Computed values

| compound | space group | theory | remark | result |
|---|---|---|---|---|
| TeSe2 | P41212 | r²SCAN | - | unit-cell volume 382.7 Å³; number of atoms in the cell 12; volume per atom 31.89 Å³ |
| Cd4Zn4S5Se3 | R3m | PET-OMAD-S (machine-learned potential) | - | unit-cell volume (hexagonal axes) 1108 Å³; number of formula units Z 3 |
| HfMg2GeO6 | Cm, No. 8 | MACE-MPA-0 (machine-learned potential) | doubtful: it relaxed to a cell whose proportions differ from the given one's by over 8% | unit-cell volume (20 atoms) 238.4 Å³ |
| LaRhZnSi2 | I-4m2 | r²SCAN | - | unit-cell volume (Z = 2) 178.3 Å³ |
| ZnPtIrMg | F-43m, No. 216 | r²SCAN | - | unit-cell volume 228.3 Å³; number of atoms in the cell 16 |
| CdPb2F6 | P-3m1, No. 164 | GGA-PBE | - | unit-cell volume 149.4 Å³; number of formula units Z 1; volume per atom 16.60 Å³ |
| ZnHgS2 | P3m1, No. 156 | Stillinger-Weber (force field) | - | unit-cell volume 89.25 Å³; number of formula units Z 1; volume per atom 22.31 Å³ |
| CuTePSe | R3m | HSE | - | unit-cell volume (hexagonal axes) 291.5 Å³; number of atoms in the cell 12 |
| La10OSe14 | I4_1/acd, No. 142 | revPBE+D3 | - | unit-cell volume (Z = 8) 5164 Å³ |
| AuKBaF6 | C2, No. 5 | HSE | - | unit-cell volume 356.5 Å³; number of formula units Z 2; volume per atom 19.81 Å³ |
| Zn2V | I4/mmm, No. 139 | r²SCAN | - | unit-cell volume (6 atoms) 82.92 Å³ |
| CdDyCsSe3 | Cmcm, No. 63 | r2SCAN+rVV10 | - | unit-cell volume 743.5 Å³; number of formula units Z 4 |
| zinc-blende MgS | - | LAK | - | unit-cell volume 181.3 Å³; number of atoms in the cell 8 |
| MoAs | Cmcm, No. 63 | GGA-PBEsol | - | unit-cell volume (24 atoms) 371.7 Å³ |
| Hf4Mg4Sb3As | Amm2, No. 38 | r²SCAN | - | unit-cell volume 534.6 Å³; number of formula units Z 2 |
| marcasite-type RuAs2 | Pnnm | RPBE | - | unit-cell volume 107.8 Å³; number of atoms in the cell 6; volume per atom 17.96 Å³ |
| ZrSeTe | P3m1, No. 156 | DFT-LDA | - | unit-cell volume (Z = 1) 76.85 Å³ |
| MnIr6In5 | Cmmm | r²SCAN | - | unit-cell volume 391.9 Å³; number of atoms in the cell 24 |
| Y2SH4 | R-3m, No. 166 | DFT-LDA | - | unit-cell volume (hexagonal axes, Z = 3) 235.2 Å³ |
| Hf5Ge3 | P6_3/mcm, No. 193 | GGA-PBEsol | - | unit-cell volume (16 atoms) 297.1 Å³; volume per atom 18.57 Å³ |
| Cd4SnSe5 | I-4, No. 82 | PET-MAD-S 1.6 (machine-learned potential) | - | unit-cell volume 612.4 Å³; number of formula units Z 2 |
| Al3Co4Ti2 | P-3m1, No. 164 | r²SCAN | - | unit-cell volume 115.1 Å³; number of formula units Z 1 |
| Ga2SSe2 | C2/m | r²SCAN | - | unit-cell volume 442.3 Å³; number of atoms in the cell 20; volume per atom 22.12 Å³ |
| Sr2Ca2AsPBr2 | I4/mmm | GGA-PBEsol | - | unit-cell volume (Z = 2) 445.6 Å³; volume per atom 27.85 Å³ |
| Th2Si | I4/m, No. 87 | r²SCAN | - | unit-cell volume 327.1 Å³; number of atoms in the cell 12 |
| BaLi2SiSTe2Se | Cm, No. 8 | DFT-LDA | - | unit-cell volume (16 atoms) 404.9 Å³ |
| HfAg2P2 | P-3m1, No. 164 | LAK | - | unit-cell volume 96.86 Å³; number of atoms in the cell 5 |
| LiErO2 | P21/c | r²SCAN | - | unit-cell volume 199.4 Å³; number of atoms in the cell 16 |
| Ni2CrB4 | P4_2/mmc, No. 131 | r²SCAN | - | unit-cell volume (Z = 2) 109.8 Å³; volume per atom 7.840 Å³ |
| NiGe2 | Fm-3m | r²SCAN | - | unit-cell volume (Z = 4) 183.3 Å³; volume per atom 15.27 Å³ |
| AuMn | P4/mmm, No. 123 | HSE | - | unit-cell volume (Z = 1) 34.32 Å³ |
| Al4Nb2Y | I4/mmm, No. 139 | MACE-MPA-0 (machine-learned potential) | - | unit-cell volume (Z = 2) 260.6 Å³; volume per atom 18.61 Å³ |